Calculations on NbSiBr8 in C2/m (spin polarization neglected) with r2SCAN+D4 yield an enthalpy of formation of -0.94 eV/atom.

Calculations on tribarium diantimonide (Ba3Sb2) in P-3m1 with r2SCAN meta-GGA yield an enthalpy of formation of -1.28 eV/atom. When Ba3Sb2 (phase not stated) is measured, the formation enthalpy is -175 kcal/mol (298 K).

With r2SCAN meta-GGA, we obtain for LiCa2AgP2 in Pnma an enthalpy of formation of -1.01 eV/atom.

Calculations on B2NP in Cm with r2SCAN+rVV10 (remark: doubtful: it includes the strain energy of another functional's geometry) yield an enthalpy of formation of -0.45 eV/atom.

With r2SCAN+rVV10, we obtain for CuBeAs in F-43m an enthalpy of formation of 0.03 eV/atom.

Calculations on Ba2Sc2O5 in I4122 with r2SCAN meta-GGA yield an enthalpy of formation of -3.38 eV/atom.

With DFT (PBEsol), we obtain for WMoCSi in P3m1 an enthalpy of formation of -0.12 eV/atom.

Calculations on ZnGa2Se4 in P21/m with r2SCAN+rVV10 yield an enthalpy of formation of -0.68 eV/atom.

Calculations on Cs2KPdAu in P63/mmc with DFT (PBE) yield an enthalpy of formation of -0.06 eV/atom.

Calculations on LuScFe4 in F-43m with r2SCAN meta-GGA yield an enthalpy of formation of -0.11 eV/atom.

With r2SCAN meta-GGA, we obtain for Na2CuPd2O4 in Cm an enthalpy of formation of -0.99 eV/atom.

With r2SCAN+U, we obtain for Tl4Cr8O25 in P1 an enthalpy of formation of -1.58 eV/atom.